First-principles data

At the r2SCAN+rVV10 level, ZrGeS2Se2 (P-3m1) shows a cell volume V (6 atoms) of 137.4 Å³.